tetragonal IrCeSi₃ (I4mm, #107) was studied in r²SCAN, where its rigidity modulus equals 71.1 GPa, its Young's modulus E equals 180 GPa, its Poisson's ratio equals 0.27, its ρ_calc equals 7.84 g/cc, its modulus of hydrostatic compression equals 129 GPa and its universal elastic anisotropy (AU) equals 0.02.
orthorhombic Cu₂S (Pnma, #62) was studied in r²SCAN, where its m*h,b equals 0.46 m₀, its mh* along c equals 2.0 m₀ and its m*h,a equals 6.6 m₀. When Cu2S (chalcocite, P21/c) is measured, the hole mass is 1.5 m_e (approximate). When Cu2S (γ) is measured, the hole mass is 0.58 m_e (single crystal, 300 K, thermoelectric power).
trigonal Mg₂Pd₂Sc (P-3m1, #164) (using the ScPd₂In₂ cell parameters) was studied in r²SCAN, where its electronic density of states near the Fermi level (within about 0.2 eV) equals 0.543 states/eV per atom, its orientationally averaged unscreened plasma frequency equals 5.102 eV, its intraband plasma energy for polarisation parallel to the basal plane equals 5.015 eV, its c-axis Drude plasma frequency equals 5.271 eV, its direction-averaged ρλ equals 12.06 10⁻¹⁶ Ω m² and its in-plane ρ0 × λ (⊥ c) equals 13.00 10⁻¹⁶ Ω m².
Within LAK, hexagonal PdNiPt₈La₂ (P-6m2, #187) (remark: doubtful: it includes the strain energy of another functional's geometry) is found to have a ΔE_mix vs. P6/mmm LaPt₄Ni and P6/mmm LaPt₄Pd of 20.28 meV atom⁻¹.
antimony-selenium glass (12 at.% Sb and 88 at.% Se) was studied in r2SCAN+rVV10, where its volumetric mass density equals 4.498 g/cc, its elastic modulus equals 12.044 GPa and its mean bond length equals 2.460 Å.
Within DD-RSH-CAM, Liᵢ in tetragonal PdSe (P4₂/mbc, #135) is found to have an E(+/0) - E_VBM of 0.83 eV and a donor ionization energy (+/0) of 0.01 eV.
Within HSE06 + spin-orbit coupling, electron transport in rhombohedral SrZnSe₂O₈ (R-3, #148) is found to have a S at carrier concentration 1e+18 cm⁻³ and T = 300 K of -392 uV/K, a S at carrier concentration 1e+19 cm⁻³ and T = 300 K of -202 uV/K and a S at carrier concentration 1e+20 cm⁻³ and T = 300 K of -63 uV/K.
Si₃₅.₅Mg₅.₃O₂₄.₉N₃₄.₃ glass was studied in r2SCAN+rVV10 (remark: a learned potential made the glass; this method failed its lab check; its conductivities tend to be low), where its Allen-Feldman thermal conductivity at 600 K equals 1.50 W m-1 K-1.
Within r2SCAN+rVV10 with HSE06 band edges, V_Te in rhombohedral CdMgTe₂ (R3m, #160) (Wyckoff position 3a at (0, 0, 0.88), chemical potentials most favourable to the defect) is found to have a formation energy in the +2 charge state with the Fermi level at the valence band maximum of 0.03 eV, a formation energy in the 0 charge state with the Fermi level at the valence band maximum of 2.13 eV, a formation energy in the -1 charge state with the Fermi level at the valence band maximum of 3.88 eV, a formation energy in the -2 charge state with the Fermi level at the valence band maximum of 5.76 eV and a formation energy in the -3 charge state with the Fermi level at the valence band maximum of 8.80 eV.
trigonal RhKSe₂ (P-3m1, #164) was studied in GGA-PBEsol (remark: without LO-TO splitting), where its highest Γ-point phonon frequency equals 240 cm⁻¹.
Neutral V_Pd in tetragonal PdCoP (P4/nmm, #129) (Pd-rich) was studied in r²SCAN, where its ΔEf without atomic relaxation equals 1.08 eV and its Δμ_tot equals 0.0 μB.
Within r²SCAN, tetragonal Ni₁₄MnSb (P4/mmm, #123) is found to have an abs(m_spin) on Mn (SOC) of 3.63 μB and a total spin magnetic moment with spin-orbit coupling of 11.59 μB per formula unit.
the trigonal In₆NiMgSr₂ (10-10) surface (P-3m1, #164) (17.9 Å slab) was studied in BEEF-vdW (remark: doubtful), where its electronic density of states near the Fermi level (within about 0.2 eV) equals 0.545 states/eV per atom.
Within r²SCAN, triclinic SrZrP₂O₈ (P-1, #2) is found to have a one-dimensional rms displacement of Sr atoms at 298 K of 0.101 Å, a one-dimensional rms displacement of Zr atoms at 298 K of 0.068 Å, a one-dimensional rms displacement of P atoms at 298 K of 0.072 Å and a one-dimensional rms displacement of O atoms at 298 K of 0.098 Å.
Within r2SCAN+rVV10, monoclinic C₁₄H₆N₄O₇ (P2₁, #4) is found to have a n(N 2p) per atom summed over filled states of 2.5 and a nitrogen 2p band centre (filled states only, valence band top at zero) of -5.61 eV.
Within r2SCAN+D3(BJ), Y2ZrScP2 (Immm) (-0.8% biaxial strain in the (001) plane) is found to have an electronic density of states near the Fermi level (within about 0.2 eV) of 1.007 states/eV per atom, a strain energy Es of 1.603 meV atom⁻¹ and a mean in-plane normal stress in the tension-positive convention of -1.569 GPa.
Within GGA-PBEsol, Fe_Co in tetragonal Co₈RhS₈ (I4/mmm, #139) (1/16 substitution) is found to have an electronic density of states near the Fermi level (within about 0.4 eV) of 0.477 states/eV per atom.
Ga4TeS3 (Pm) (P1 order with 39% unlike pairs) was studied in rev-vdW-DF2, where its directionally averaged hole effective mass (harmonic mean) equals 0.340 m₀ and its total-energy difference E − E(ordered Cm) equals -0.131 meV atom⁻¹.
Within r2SCANh, cubic NaBrO₃ (P2₁3, #198) is found to have a theoretical lowest direct bandgap of 6.19 eV.
Within r²SCAN, Na3Y2AcS6 (C2/m) is found to have a distance to the convex hull of 20 meV atom⁻¹, an E_coh of 4.84 eV/atom, a ρ_calc of 3.79 g/cc and a formation energy with SOC of -2.115 eV/atom.
Within r²SCAN, cubic Bi₃Ra₄NaO₁₂ (Im-3m, #229) is found to have a maximum bismuth nuclear quadrupole resonance (NQR) frequency of 97.3 MHz.
tetragonal Al₂ZnIr₃ (P4/mmm, #123) was studied in r²SCAN (remark: metallic, and in good metals electrons carry most of the heat), where its B/G equals 1.87, its compressional wave velocity equals 5.41 km s⁻¹, its shear sound velocity equals 3.02 km s⁻¹, its average acoustic velocity equals 3.37 km s⁻¹, its Debye temperature equals 422 K and its minimum lattice thermal conductivity equals 1.1 W m-1 K-1.
Within TM, monoclinic SnGa₂Al₂As₂Se (C2, #5) is found to have an electron effective mass of 0.11 m₀.
Within r²SCAN, Sr3SnGe3 (Cmcm) is found to have a plasma energy of 2.08 eV, a root-mean-square Fermi velocity of 3.63 ×10⁵ m/s, a resistivity–mean free path product (ρλ) of 46.6 ×10⁻¹⁶ Ω m², a minimum unscreened plasma frequency of 1.64 eV, a ħω_p (max) of 2.40 eV and an electrical resistivity times electron mean free path (ρ·λ) for transport along the best axis of 36.3 ×10⁻¹⁶ Ω m².
monoclinic YSbS₃ (P2₁/m, #11) (at 600 kelvin) was studied in r2SCAN+rVV10, where its intragranular κ_lat along the a axis (grain size 100 nm) equals 1.3 W m-1 K-1, its b-axis lattice thermal conductivity of a single 100 nm grain equals 2.1 W m-1 K-1 and its lattice thermal conductivity along the c axis within a single 100 nm grain equals 1.1 W m-1 K-1.
orthorhombic ScLa₃S₆ (Pnnm, #58) (at 600 kelvin) was studied in r²SCAN, where its median phonon mean free path for heat conduction equals 9.6 nm, its median vg of heat-carrying phonons equals 2.4 km s⁻¹ and its median relaxation time τ of the heat carriers equals 3.8 ps.
a stack of two ZnSeO₃(H₂O) monolayers was studied in r2SCAN+rVV10, where its work of adhesion (Wad) equals 0.25 J/m^2, its shear stiffness Ks equals 30.8 GPa/nm and its gap between the layers' outermost nuclei equals 2.533 Å.
Cr_Ga in orthorhombic Ga₂S₃ (Imm2, #44) was studied in r2SCAN with HSE06 band edges, where its number of unpaired electrons (q = +1) equals 2, its number of unpaired electrons (q = 0) equals 3, its number of unpaired electrons (q = -1) equals 4 and its number of unpaired electrons (q = -2) equals 5.
Within r²SCAN, orthorhombic Ag₃Y₂La₃ (Immm, #71) is found to have a plasma energy of 3.23 eV, a root-mean-square Fermi velocity of 3.38 ×10⁵ m/s, a resistivity–mean free path product (ρλ) of 17.4 ×10⁻¹⁶ Ω m², a minimum unscreened plasma frequency of 2.35 eV, a ħω_p (max) of 3.81 eV and an electrical resistivity times electron mean free path (ρ·λ) for transport along the best axis of 12.5 ×10⁻¹⁶ Ω m².
Within r²SCAN, SrHg2In2 (I4/mmm) is found to have a lowest ω_opt(Γ) (< 0 if imaginary) of 31.34 cm⁻¹.
Within r2SCAN + spin-orbit coupling, tetragonal NiFe₂Mo (P4/mmm, #123) is found to have a μ₀M_spin of 0.53 T.
orthorhombic Bi₂SnNa₃ (Fmmm, #69) was studied in r2SCAN+rVV10, where its E_form equals -0.33 eV/atom.